formula	space group	functional	result
cubic ScCu4In	F-43m	r2SCAN meta-GGA	unscreened plasma frequency 1.37 eV; r.m.s. Fermi speed 3.76 ×10⁵ m/s; resistivity–mean free path product (ρλ) 117 ×10⁻¹⁶ Ω m²
monoclinic PtGeSe4	C2/m	r²SCAN+rVV10	Pugh's ratio B/G 1.55; longitudinal sound velocity v_L 3.38 km s⁻¹; S-wave velocity V_S 1.99 km s⁻¹; average speed of sound 2.20 km s⁻¹; Debye temperature θ_D 233 K; κ_L,min 0.52 W/m·K